Calculated properties

We ran DFT-PBEsol on La₂SbO₂ (I4/mmm) and found that its lowest optical phonon at the zone centre (negative if imaginary) is 73.87 cm⁻¹.

We ran r2SCAN+D4 on Li2MgZnN2 (R3m) (+1.5% shear strain between [11-20] and [1-100]) and found that its lowest optical phonon at the zone centre (negative if imaginary) is 203.4 cm⁻¹, its mean electronic relative permittivity is 5.277 and its long-wavelength refractive index (mean over directions) is 2.297.

When Sr2CaPbTe4 (P2/m) is calculated with BEEF-vdW, the lowest optical phonon at the zone centre (negative if imaginary) is 36.27 cm⁻¹.

When SrPdCuGe2 (I-4m2) (at 4 GPa) is calculated with hybrid DFT (HSE06), the lowest optical phonon at the zone centre (negative if imaginary) is 52.50 cm⁻¹.